First-principles data

DFT-r2SCAN run on NbMn3Pd12 (No. 123) finished: volume = 15.0 Å³ per atom
DFT-r2SCAN run on Ti3C2O (No. 12) finished: states at the Fermi level = 0.36 per eV per atom